[SevenNet-l3i5 (machine-learned potential)] GeRu4Si3 (R3): unit-cell volume (hexagonal axes) = 328.9 Å³, number of formula units Z = 3
[r²SCAN] As5In6P (C222): unit cell volume = 672.4 Å³, number of atoms in the cell = 24